{"compound": "CuFeCrTe4 (copper iron chromium telluride)", "space_group": "P4_122", "method": "r2SCAN", "DOS at the Fermi level (SOC included) [per eV per atom]": 0.44}
{"compound": "Sr2Au6Ge (strontium gold germanide)", "space_group": "Fm-3m", "method": "MS1", "DOS near EF (about ±0.2 eV) [states/eV per atom]": 0.309}
{"compound": "Hf3V2C2 (hafnium vanadium carbide)", "space_group": "I4/mmm", "system": "double counting: fixed, bands: pbesol, kelvin: 600", "method": "PBEsol+DMFT at 600 K with a fixed double counting, paramagnetic", "DMFT gap in the paramagnetic phase [eV]": 0.0, "DMFT mass enhancement": 1.59, "Sommerfeld coefficient γ per formula unit from DMFT [mJ/(mol K²)]": 31.4, "DMFT long-time local moment along one axis in the paramagnetic state, maximum over sites [Bohr magnetons]": 0.85, "max. local √⟨m_z²⟩ (DMFT) [Bohr magnetons]": 2.07}
{"compound": "SrNi6Ge4 (strontium nickel germanide)", "space_group": "P-6m2", "method": "r2SCAN", "average Bader volume of Sr [Å^3]": 15.9, "average Bader volume of Ni [Å^3]": 12.6, "average Bader volume of Ge [Å^3]": 15.4}